DFT results

Y4Mg3Cu (P4/mmm) was studied in DFT (r2SCAN), where its interband ε$_2$ averaged over 800–2500 nm equals 27. The point defect K$_{Ba}$ in BaSn(PO$_4$)$_2$ (C2/m) was studied in r²SCAN with HSE06 band edges (remark: further charges may be stable), where its (1-/0) thermodynamic transition level above the valence band edge equals 1.59 eV and its (1-/0) thermodynamic transition level below the conduction band edge equals 4.36 eV. Mg3MnO4 (Pm-3m) was studied in DFT (r2SCAN), where its AFM ordering temperature (T$_N$) equals 297 K, its magnetic transition temperature (MFA) equals 413 K, its Weiss constant θ equals -437 K and its magnon bandwidth equals 44 meV. Y$_8$As$_3$PSe$_4$ (R$\bar{3}$m) was studied in DFT (r2SCAN), where its centre of gravity of the occupied P 3p states with respect to the Fermi energy equals -3.49 eV, its 4p orbital population per Se atom (occupied states) equals 4.7 and its centre of gravity of the occupied Se 4p states with respect to the Fermi energy equals -4.83 eV.